Q: What does r2SCAN+rVV10 give for WNbSeS3 (space group Pm)?
A: The modulus of elasticity in shear is 35.4 GPa, the elastic modulus (E) is 87.4 GPa, the Poisson's ratio (μ) is 0.23, the density ρ is 6.44 g/cc, the bulk modulus of elasticity is 40.6 GPa and the AU is 5.5.